First-principles data

SrAlGeH in P3m1 | DFT-LDA | mean atomic volume: 18.2 Å³/atom
KLiBeF4 in P6_3, no. 173 | r2SCAN+rVV10 | formation energy: -3.35 eV/atom
CuInS2:As (N_As = 10^15 cm⁻³, T_growth = 350 °C, anion share = 1, Cu share = 1) | VASP (PBEsol) | log₁₀ of the free-hole density n_h in cm⁻³: 19.92 | log10 of the compensating charge density in e/cm³: 13.66 | thermodynamic supersaturation: -0.0873 eV
SnGeSe2 in R3m | DFT (PBE) | ρ: 5.59 g cm⁻³ | formation energy with respect to competing phases: 15 meV atom⁻¹ | cohesive energy (E_coh): 3.35 eV/atom